Calculated properties

Task: estimate the r2SCAN+rVV10 result for Sc7Ir2S2 (Imm2).
Answer: bulk modulus B<sub>0</sub> 101 GPa

Task: estimate the PBE0 result for BaZnF<sub>4</sub> (Cmc2<sub>1</sub>, No. 36).
Answer: bulk modulus B<sub>0</sub> 61 GPa